Q: What does HSE06 hybrid DFT give for the Mg_Si–H_i center in α-quartz silicon(IV) oxide (remark: Mg_Si–H_i(-3) is lower with its parts further apart; the host may rearrange around Mg_Si–H_i(-3); Mg_Si–H_i(-3) may not be converged)?
A: The spin magnetic moment in the -3 charge state is 0 μ_B.

Task: estimate the HSE06 hybrid DFT result for the P_N–N_i center in wurtzite gallium mononitride (remark: P_N–N_i(+3) has rearranged away from the named sites).
Answer: spin magnetic moment in the +3 charge state 0 μ_B

Task: estimate the HSE06 hybrid DFT result for the Va_O–H_i center in disilicon dinitride oxide (space group Cmc21, #36) (remark: the atom fills the vacancy).
Answer: spin magnetic moment in the +1 charge state 0 μ_B

Task: estimate the HSE06 hybrid DFT result for Ti on In's site next to a vacancy of In in bixbyite In2O3 (space group Ia-3) (remark: the host may rearrange around Ti_In–v_In(+1)).
Answer: spin magnetic moment in the +1 charge state 1 μ_B